Simulation summary

Within r²SCAN, cubic antiperovskite PdCu3N is found to have an imaginary part of the dielectric constant due to interband transitions at 0.5 eV of 15, an imaginary part of the dielectric constant due to interband transitions at 0.75 eV of 7.5, an imaginary part of the dielectric constant due to interband transitions at 1 eV of 6.3, an imaginary part of the dielectric constant due to interband transitions at 1.25 eV of 7.5, an imaginary part of the dielectric constant due to interband transitions at 1.5 eV of 9.6 and an imaginary part of the dielectric constant due to interband transitions at 2 eV of 16. CrVO4 (P21) was studied in r²SCAN+U shifted to the HSE06 gap, where its refractive index extrapolated to infinite wavelength equals 2.68, its electronic part of the relative permittivity (εel) equals 7.16, its refractive index at 589 nm equals 3.09, its double refraction at long wavelengths equals 0.284, its refractive-index anisotropy at 589 nm equals 0.504 and its photon energy at which the direct absorption coefficient reaches 1 μm⁻¹ equals 2.16 eV.